DFT results

HSE06+D3(BJ) predicts that In4SeS5 (space group Cm) has a unit cell volume of 446.7 Å³ and a number of formula units Z of 2.
N12-SX predicts that LiScPb2O6 (space group R3) has a unit cell volume (hexagonal axes, Z = 3) of 376.1 Å³.
HSE predicts that Hg2STe (space group I-42d) has a conventional cell volume of 486.9 Å³, a number of atoms in the cell of 16 and a volume per atom of 30.43 Å³.
GGA-PBEsol gives wurtzite cadmium(II) sulfide (space group P6_3mc) a unit cell volume (Z = 2) of 99.27 Å³.
r²SCAN gives 18R-zinc(II) sulfide a unit cell volume (hexagonal axes, Z = 18) of 704.6 Å³.
HSE predicts that chalcopyrite copper aluminum sulfide has a unit cell volume of 297.0 Å³ and a number of formula units Z of 4.
LDA gives hcp Sr (space group P63/mmc) a unit cell volume of 92.30 Å³, a number of atoms in the cell of 2 and a volume per atom of 46.15 Å³.
r²SCAN predicts that Ga4Al2N5As (space group Cm) has a unit cell volume (Z = 2) of 305.0 Å³.
GGA-PBE gives Tb3Ni5Ga (space group Imma) a unit cell volume of 607.3 Å³ and a number of formula units Z of 4.
GGA-PBEsol predicts that Cd3SSeTe (space group P3m1) has a volume of the conventional unit cell (6 atoms) of 137.4 Å³.
PET-OMAD-S (machine-learned potential) predicts that Ti3VC2Sb2 (space group P3m1) has a conventional cell volume (8 atoms) of 113.2 Å³.
r²SCAN predicts that BaTbSb (space group I4/mmm) has a volume of the conventional unit cell (12 atoms) of 436.2 Å³ and a volume per atom of 36.35 Å³.